DFT results

r2SCAN+rVV10 with HSE06 band edges gives a sodium-on-neodymium antisite defect (Na_Nd) in monoclinic Na3NdSc2Te6 (space group C2/m, #12) (remark: further charges may be stable) a unpaired electrons outside 4f shells (charge -1) of 1 and a unpaired electrons outside 4f shells (charge -2) of 0.00.